First-principles data

| crystal | symmetry | case | theory | remark | result |
|---|---|---|---|---|---|
| Y₃TlRb₄O₈ | R3̄m | - | r2SCAN shifted to the HSE06 gap | - | n_∞ 1.91; ion-clamped dielectric constant 3.65; refractive index at 589 nm 1.96; double refraction at long wavelengths 0.093; birefringence at a wavelength of 589 nm 0.108; Abbe value 21 |
| β-SrCN₂ | R3̄m | vacancy on the strontium sublattice, at the defect's most favorable μ limit | r2SCAN with HSE06 band edges | further charges may be stable | ΔH_f (E_F = E_VBM + E_g/2) 3.97 eV |